r²SCAN+rVV10 gives the Al (111)/B-terminated aluminium diboride-structured TaB2 (0001) interface a reversible work per unit area to separate the interface into two free surfaces of 2.39 J/m², an adhesion energy Wad (capped at twice the metal's surface energy) of 2.06 J/m², a wetting angle θ of 0 degrees and an interfacial distance of 2.05 angstrom. r²SCAN+rVV10 with HSE06 band edges predicts that a vertical SnS2/WSi2N4 heterostructure of monolayers (remark: this method failed a lab check: barrier for holes) has an Ev(WSi2N4) - Ev(SnS2) of 1.69 eV. r2SCAN gives chalcopyrite ZnSiP2 [I-42d] a mean αL (100 K) of 1.5 ppm/°C, a mean αL (200 K) of 4.1 ppm/°C, a mean αL (300 K) of 5.4 ppm/°C, a mean αL (400 K) of 6.0 ppm/°C, a mean αL (500 K) of 6.3 ppm/°C and a mean αL (700 K) of 6.6 ppm/°C. In the lab, it shows a linear thermal expansion coefficient of 4.4 10⁻⁶/K (chalcopyrite, polycrystal, 298 K). HSE06 gives sodium hydroxide [P21/c] a calculated band gap of 5.68 eV.